1. LiFeF3 (space group P21/m, no. 11): r²SCAN+U cell volume V (Z = 2) 111.9 Å³, volume per atom 11.19 Å³
2. NaCoO2 (space group P4/nmm): r²SCAN (remark: not the ground state) cell volume V (Z = 2) 100.8 Å³, volume per atom 12.60 Å³
3. In2LuAlS6 (space group R3): r²SCAN+SOC cell volume V (hexagonal axes) 638.3 Å³, number of atoms in the cell 30, volume per atom 21.28 Å³
4. ScIn2Ga2N5 (space group Imm2, no. 44): DFT-LDA cell volume V 263.5 Å³, number of atoms in the cell 20, volume per atom 13.17 Å³
5. Cd2MgHg2ZnS6 (space group Cm): GGA-PBEsol cell volume V (24 atoms) 565.0 Å³
6. oxygen (space group Cmcm, no. 63): HSE06+D3 cell volume V 98.77 Å³, number of atoms in the cell 8
7. WTeS6 (space group P4/mmm, no. 123): PET-MAD-S 1.6 (machine-learned potential) cell volume V 233.5 Å³, number of formula units Z 1, volume per atom 29.19 Å³
8. tetradymite-type Sb2SeTe2 (space group R-3m): PBE+D3(BJ) cell volume V (hexagonal axes) 445.2 Å³, number of atoms in the cell 15
9. Au2Te3Se (space group P-1, no. 2): r²SCAN+rVV10 cell volume V 304.3 Å³, number of formula units Z 2
10. AlBN2 (space group P-4m2, no. 115): r²SCAN cell volume V (4 atoms) 32.27 Å³
11. Cu2Al3 (space group P-3m1, no. 164): rSCAN cell volume V (Z = 1) 72.46 Å³, volume per atom 14.49 Å³
12. RuCu2AlSi (space group P4/nmm): GGA-PBEsol cell volume V 122.5 Å³, number of formula units Z 2, volume per atom 12.25 Å³